Computed values

At the B3LYP level, InBiSrBaO6 [F-43m, no. 216] shows a unit cell volume of 607.2 Å³ and a number of formula units Z of 4.

At the HSE06 level, IrCrTa2 [P4/mmm, no. 123] shows a unit cell volume of 60.92 Å³, a number of formula units Z of 1 and a volume per atom of 15.23 Å³.

According to r2SCAN, Ir3Ge [I4/mcm] has a unit cell volume of 228.3 Å³, a number of atoms in the cell of 16 and a volume per atom of 14.27 Å³.

According to MACE-MPA-0 (machine-learned potential), HfPbN2O8 [P-3, no. 147] has a unit cell volume of 146.8 Å³, a number of atoms in the cell of 12 and a volume per atom of 12.23 Å³.

According to MACE-MPA-0 (machine-learned potential), Al2PAs [R-3m] has a unit cell volume (hexagonal axes) of 206.5 Å³ and a number of formula units Z of 3.

At the PBE level, 33R-SiC [R3m] shows a unit cell volume (hexagonal axes, Z = 33) of 692.9 Å³ and a volume per atom of 10.50 Å³.

At the LDA level, SbSeCl [P63mc] shows a unit cell volume of 156.9 Å³ and a number of formula units Z of 2.

According to PBE, AlCuIrRu [P4mm, no. 99] has a unit cell volume of 53.76 Å³ and a number of atoms in the cell of 4.

At the r²SCAN+U level, Mn4GaGeW2O12 [P-1, no. 2] shows a unit cell volume (20 atoms) of 209.8 Å³ and a volume per atom of 10.49 Å³.

According to SCAN, Ge2S5 [C2/m] has a unit cell volume of 329.4 Å³, a number of formula units Z of 2 and a volume per atom of 23.53 Å³.

According to AM05, ZnHgMgSe3 [P3m1, no. 156] has a unit cell volume of 156.3 Å³, a number of formula units Z of 1 and a volume per atom of 26.04 Å³.

According to r²SCAN+rVV10, BiRu3Sb5 [Pc, no. 7] has a unit cell volume (18 atoms) of 390.1 Å³ and a volume per atom of 21.67 Å³.